[vdW-DF-C09] WSSe [R3m]: cell volume (hexagonal axes, 9 atoms) = 168.1 Å³, volume per atom = 18.67 Å³
[EAM (force field)] Fe-Co-Pt compound FeCoPt2 [Cm]: unit cell volume = 102.2 Å³, number of atoms in the cell = 8
[DFT-PBEsol] ZrGeSi2O8 [C2]: volume of the conventional unit cell (Z = 2) = 411.8 Å³, volume per atom = 17.16 Å³
[r2SCAN+rVV10] GeSbSe2Br [R-3m]: volume of the unit cell (hexagonal axes, 30 atoms) = 801.9 Å³